{"formula": "rock-salt MoC", "xc": "MS2", "unit cell volume [Å³]": 82.00, "number of formula units Z": 4}
{"formula": "MgAl₂O₄", "sg": "Cmcm, no. 63", "xc": "DFT (LDA)", "unit cell volume [Å³]": 233.6, "number of formula units Z": 4}